- Eu3BiO6 (R3): r2SCAN+rVV10 volume of the unit cell (hexagonal axes) 467.7 Å³, number of formula units Z 3
- Rh2NiZn4 (I4/mmm): SevenNet-0 (machine-learned potential) unit-cell volume (14 atoms) 208.4 Å³, volume per atom 14.88 Å³
- NiRh3Al8 (Pm-3m): DFT (r2SCAN) unit cell volume (Z = 1) 193.5 Å³
- FrPtF6 (R-3m): hybrid DFT (HSE06) (remark: doubtful: the cell isn't fully relaxed) volume of the conventional unit cell (hexagonal axes) 492.7 Å³, number of atoms in the cell 24, volume per atom 20.53 Å³
- TiGe (F-43m): SevenNet-l3i5 (machine-learned potential) unit-cell volume 206.6 Å³, number of formula units Z 4
- Cs3Fe2Cl9 (P63/mmc): r2SCAN+rVV10 unit-cell volume (28 atoms) 788.5 Å³, volume per atom 28.16 Å³
- Rb2AgVS4 (Fddd): MS2 unit cell volume (Z = 8) 1817 Å³
- TiVO4 (Pmc21): DFT (PBEsol) unit cell volume 191.0 Å³, number of formula units Z 2
- Ir7Sn (Fm-3m): SevenNet-0 (machine-learned potential) conventional cell volume 485.4 Å³, number of formula units Z 4
- MgLu2O4 (Cmce): DFT (PBEsol) cell volume (28 atoms) 329.2 Å³
- AuZn3 (P63/mmc): hybrid DFT (HSE06) unit cell volume 122.3 Å³, number of atoms in the cell 8
- TiPd5Ge (P4/mmm): DFT (r2SCAN) conventional cell volume (Z = 1) 107.9 Å³, volume per atom 15.42 Å³